{"formula": "CuLa3S7Sn", "sg": "P63", "xc": "HSE", "energy of formation [eV per atom]": -1.74}
{"formula": "MnPt5Sn", "sg": "P4/mmm", "xc": "r²SCAN", "energy of formation [eV per atom]": -0.46}
{"formula": "Ba3Fe2O6", "sg": "R-3", "xc": "r²SCAN", "energy of formation [eV per atom]": -2.41}
{"formula": "MnIn2I4", "sg": "I-42m", "xc": "r²SCAN+U+rVV10", "energy of formation [eV per atom]": -0.52}
{"formula": "AgLuO2", "sg": "P63/mmc", "xc": "GGA-PBEsol", "energy of formation [eV per atom]": -2.30}
{"formula": "AuCl6Cu", "sg": "R-3", "xc": "SevenNet-l3i5 (machine-learned potential)", "energy of formation [eV per atom]": -0.23}
{"formula": "Sc4Ag4Te7Se", "sg": "R3m", "xc": "DFT-LDA", "remark": "doubtful: it includes the strain energy of another functional's geometry", "energy of formation [eV per atom]": -0.70}
{"formula": "CNb2Se2", "sg": "P-3m1", "xc": "r²SCAN+D4", "energy of formation [eV per atom]": -0.93}
{"formula": "AsScSe2V", "sg": "C2/m", "xc": "r²SCAN+rVV10", "energy of formation [eV per atom]": -1.26}
{"formula": "BaCa2O8P2", "sg": "R-3", "xc": "r²SCAN", "energy of formation [eV per atom]": -3.10}
{"formula": "FrH4K", "sg": "P1", "xc": "r²SCAN", "energy of formation [eV per atom]": -0.11}
{"formula": "Be2F6RbTl", "sg": "Imma", "xc": "r²SCAN", "energy of formation [eV per atom]": -3.10}
{"formula": "In2N5Sc3", "sg": "R3m", "xc": "r²SCAN", "energy of formation [eV per atom]": -1.18}
{"formula": "MoW5", "sg": "Cmmm", "xc": "r²SCAN+rVV10", "energy of formation [eV per atom]": 0.01}
{"formula": "AlCoNiTi", "sg": "F-43m", "xc": "DFT-LDA", "energy of formation [eV per atom]": -0.66}
{"formula": "MnFeO3", "sg": "C2/m", "xc": "r²SCAN+U", "energy of formation [eV per atom]": -1.80}
{"formula": "B2BaIrRu", "sg": "I-4m2", "xc": "r²SCAN", "energy of formation [eV per atom]": -0.51}
{"formula": "CoFeGeV", "sg": "F-43m", "xc": "r²SCAN", "energy of formation [eV per atom]": -0.18}
{"formula": "Al3Co2Ni", "sg": "P4/mmm", "xc": "r²SCAN+rVV10", "remark": "doubtful: it includes the strain energy of another functional's geometry", "energy of formation [eV per atom]": -0.59}
{"formula": "SrV2O6", "sg": "C2/m", "xc": "HSE", "energy of formation [eV per atom]": -2.69}
{"formula": "BaP2RhRu", "sg": "I-4m2", "xc": "HSE", "energy of formation [eV per atom]": -1.18}
{"formula": "NNaSn", "sg": "P63mc", "xc": "HSE06+D3", "energy of formation [eV per atom]": -0.19}
{"formula": "CoGe2", "sg": "Fm-3m", "xc": "r²SCAN", "energy of formation [eV per atom]": -0.01}
{"formula": "Li3V2(HPO4)2(PO4)2", "sg": "P1", "xc": "r²SCAN+U", "energy of formation [eV per atom]": -2.40}
{"formula": "Mg3Rh3Sc", "sg": "Cmmm", "xc": "r²SCAN", "energy of formation [eV per atom]": -0.59}
{"formula": "Al5Ca2Zn12", "sg": "R-3m", "xc": "r²SCAN", "energy of formation [eV per atom]": -0.18}
{"formula": "HgPb2S3", "sg": "Immm", "xc": "r²SCAN", "energy of formation [eV per atom]": -0.45}
{"formula": "Ga2Hf2Rh", "sg": "C2/m", "xc": "r²SCAN", "energy of formation [eV per atom]": -0.70}
{"formula": "Ga2Pt3Si4", "sg": "I4/mmm", "xc": "r²SCAN", "energy of formation [eV per atom]": -0.54}
{"formula": "orthorhombic europium manganite", "xc": "r²SCAN+rVV10", "energy of formation [eV per atom]": -2.84}
{"formula": "AlSn4Sb5", "sg": "R3m", "xc": "r²SCAN+rVV10", "energy of formation [eV per atom]": 0.07}
{"formula": "FrLaS2", "sg": "P63/mmc", "xc": "r²SCAN+rVV10", "energy of formation [eV per atom]": -2.15}